Computed values

## Ga6ZnSr5S15 (Ama2, no. 40)
r2SCAN results
hole effective mass along b: 1.4 mₑ
m*h,∥c: 1.9 mₑ

## PtV (P4/mmm, no. 123)
TPSS results
DOS within ~0.2 eV of EF: 0.680 states/eV per atom
average Fermi velocity: 4.654 10⁵ m/s

## AuPt8Sr3 (R3m, no. 160)
r2SCAN results
volume per atom: 19.2 Å3/atom

## SnYLa2N (P4/mmm, no. 123)
r2SCAN+rVV10 results
N(EF): 0.67 per eV per atom

## IrNiCrMo (Pmmm, no. 47)
r2SCAN results
bare conduction-electron plasma energy Ep: 5.34 eV
minimum Drude plasma frequency over polarization directions: 4.87 eV
solar absorptance αs (opaque): 34 %
luminous transmittance T_lum for a 10 nm thin film: 8 %
width of the energy range where the principal components of Re ε differ in sign: 0.00 eV
mean imaginary part of the interband dielectric function from 800 to 2500 nm: 48

## Rb3Co(CN)6 (rubidium cobalticyanide) (P2_1/c, no. 14)
r2SCAN results
N 2p electron count per atom (filled states): 3.7
occupied N 2p band centre relative to the VBM: -1.90 eV

## TaCuRb2Se4 (Fddd, no. 70)
r2SCAN+rVV10 results
rms atomic displacement of rubidium per Cartesian direction at 0 K: 0.056 Å
rms atomic displacement of copper per Cartesian direction at 0 K: 0.053 Å
rms atomic displacement of tantalum per Cartesian direction at 0 K: 0.034 Å
rms atomic displacement of selenium per Cartesian direction at 0 K: 0.049 Å

## ZnPdNi2Sc4 (R-3m, no. 166)
r2SCAN results
ρ × λ (worst axis): 11.4 ×10⁻¹⁶ Ω m²

## Ir2MgSrSi (P4/nmm, no. 129)
PBEsol + SOC results
ħω_max: 55 meV

## perovskite barium zirconium trisulfide (Pnma, no. 62), at 300 K
r2SCAN+rVV10 results
ω at 50% κph accumulation (100 nm grains): 91 1/cm
ω at 90% κph accumulation (100 nm grains): 177 1/cm

## Ba3MnNb2O9 (barium manganese niobate) (P-3m1, no. 164)
r2SCAN+U results
average phonon frequency of the Ba atoms: 101 1/cm
average phonon frequency of the Mn atoms: 193 1/cm
average phonon frequency of the Nb atoms: 251 1/cm
average phonon frequency of the O atoms: 375 1/cm

## InZn3La2 (Fmmm, no. 69)
r2SCAN results
plasma frequency: 2.77 eV
rms Fermi velocity ⟨v_F²⟩^(1/2): 3.36 ×10⁵ m/s
ρ·λ: 23.6 ×10⁻¹⁶ Ω m²
smallest principal plasma frequency: 2.66 eV
Drude plasma energy (maximum over directions): 2.91 eV
resistivity scaling figure of merit ρλ for the best axis: 20.7 ×10⁻¹⁶ Ω m²

## ZnMg3Te4 (Pmn2_1, no. 31)
r2SCAN results
bulk modulus: 40 GPa

## Gd2O2Te (gadolinium oxytelluride) (I4/mmm, no. 139), at 300 K
r2SCAN results
upper cut-off frequency enclosing 50% of the integrated spectral thermal conductivity κ(ω): 82 1/cm
upper cut-off frequency enclosing 90% of the integrated spectral thermal conductivity κ(ω): 398 1/cm

## ZrInAgTe3 (P2_1/m, no. 11), (010) surface, 10.2 Å film
LDA results
E_vac − EF: 4.91 eV

## Ba2RhTaO6 (Fm-3m)
r2SCAN results
volume per atom: 13.3 Å3/atom

## IrCoBaAs2 (I-4m2, no. 119)
r2SCAN results
zz component of the As electric-field-gradient tensor in its principal axis system: -1.15 ×10²¹ V/m²
asymmetry parameter of the electric field gradient at As: 0.72
magnitude of the As quadrupole coupling constant: 8.64 MHz
position of the highest-frequency peak in the arsenic NQR spectrum: 4.67 MHz

## AmCe4O9 (Imm2, no. 44)
r2SCAN+U results
N(EF): 0.59 per eV per atom

## NiCo3S4 (P1)
r2SCAN+rVV10 results
mass per unit volume: 5.53 g cm⁻³
E_hull (compound itself excluded from the hull): 33 meV/atom
cohesive energy (E_coh): 4.49 eV/atom
density of states at the Fermi energy: 0.23 per eV per atom

## Sr2InTaO6 (C2/m), electrons
r2SCAN + SOC results
Seebeck coefficient (1e+18 cm⁻³ doping, 900 K): -649 μV/K
Seebeck coefficient (1e+19 cm⁻³ doping, 900 K): -452 μV/K
Seebeck coefficient (1e+20 cm⁻³ doping, 900 K): -265 μV/K
Seebeck coefficient (1e+21 cm⁻³ doping, 900 K): -132 μV/K

## Co3Ca5Si4O16 (P-1, no. 2)
HSE06 results
calculated minimum direct energy gap: 4.72 eV

## PrAsTe (Pnma, no. 62)
r2SCAN+rVV10 results
VB1–VB2 splitting: 0.00 eV

## Ti2PdSi2 (Immm)
r2SCAN+SOC results
heat of formation: -0.77 eV/atom

## CaPd5Ge2 (Immm)
r2SCAN results
remark: metallic, and in good metals electrons carry most of the heat
Pugh's ratio B/G: 2.80
vl: 4.57 km/s
shear wave velocity: 2.25 km/s
average elastic wave velocity vm: 2.53 km/s
θD: 291 K
κph,min: 0.76 W/(m·K)

## Ba2NaIO6 (Fm-3m, no. 225), valence-band holes
HSE06 + SOC results
maximum power factor divided by relaxation time at 300 K: 32 ×10¹⁰ W/(m K² s)
maximum power factor divided by relaxation time at 600 K: 47 ×10¹⁰ W/(m K² s)
maximum power factor divided by relaxation time at 900 K: 50 ×10¹⁰ W/(m K² s)

## C7H4IN (P2_1/c, no. 14)
r2SCAN+rVV10 results
C 2p electron count per atom (filled states): 2.8
occupied C 2p band centre relative to the VBM: -4.74 eV
H 1s electron count per atom (filled states): 0.7
occupied H 1s band centre relative to the VBM: -5.80 eV
N 2p electron count per atom (filled states): 3.5
occupied N 2p band centre relative to the VBM: -3.20 eV

## Np2NaRb3Se6 (C2/m, no. 12)
r2SCAN+rVV10 results
E(VB) − E(VB−1) in the spin channel of the valence-band maximum: 0.01 eV

## TiVF6 (R-3)
HSE06 results
largest absolute integrated magnetization in any V atomic sphere: 2.16 Bohr magnetons
largest absolute integrated magnetization in any Ti atomic sphere: 0.13 Bohr magnetons

## GaInZnSe4 (I-4, no. 82), (110) surface, terminated by a half layer of InSe2, with Se beneath, from the bulk band edges
r2SCAN+rVV10 results
valence band maximum below the vacuum level: 6.06 eV

## PtSe4 (P2_1/c, no. 14), at 300 K
r2SCAN+rVV10 results
median heat-carrier speed in the least thermally conductive direction: 1.4 km/s
median phonon lifetime (heat-carrying modes, minimum-κ direction): 50 ps

## Bi3AsSe3 (P2_1/m, no. 11)
r2SCAN results
directionally averaged hole effective mass (harmonic mean): 0.265 mₑ

## Rh2MgCa2 (P4/mbm, no. 127)
r2SCAN results
average Bader charge of Ca: 1.28 e
average Bader charge of Mg: 1.30 e
average Bader charge of Rh: -1.93 e